Calculations on PdAuCuSn (P-1) with PBEsol+DMFT yield an electronic specific-heat coefficient γ of 3.400 mJ/(mol K²).